First-principles data

PBEsol+DMFT at 600 K with a fixed double counting, paramagnetic predicts that Ti6Cr6Ge3SiSb2 (P-6) (double counting: fixed, bands: pbesol, kelvin: 600) has a paramagnet's gap by DMFT of 0.0 eV, a mass enhancement by DMFT of 2.93, an electronic heat capacity coefficient γ by DMFT, per formula unit of 207.0 mJ/(mol K²), a lasting local moment by DMFT of 1.81 μB and an instantaneous local moment by DMFT of 2.7 μB. r2SCAN+DMFT at 600 K with a fixed double counting and no 4f levels on trivalent Ce, paramagnetic predicts that filled skutterudite CeRu4P12 has a paramagnet's gap by DMFT of 0.0 eV, an instantaneous local moment by DMFT of 1.35 μB and a mass enhancement by DMFT of 1.02. Experimentally, it has a band gap of 0.08 eV (filled skutterudite, NMR). PBEsol+DMFT at 600 K with a fixed double counting, paramagnetic gives Nb4VN6 (No. 182) (double counting: fixed, bands: pbesol, kelvin: 600) a paramagnet's gap by DMFT of 0.0 eV, a mass enhancement by DMFT of 1.83, an electronic heat capacity coefficient γ by DMFT, per formula unit of 29.3 mJ/(mol K²), a paramagnet's largest lasting local moment along one axis by DMFT of 0.93 μB and a largest instantaneous local moment along one axis by DMFT of 1.87 μB. PBEsol+DMFT at 600 K with a fixed double counting, paramagnetic predicts that Ni2Pd3 (No. 213) (double counting: fixed, bands: pbesol, kelvin: 600) has a paramagnet's gap by DMFT of 0.0 eV, a mass enhancement by DMFT of 2.13, an electronic heat capacity coefficient γ by DMFT, per formula unit of 94.2 mJ/(mol K²), a paramagnet's largest lasting local moment along one axis by DMFT of 0.59 μB and a largest instantaneous local moment along one axis by DMFT of 1.06 μB.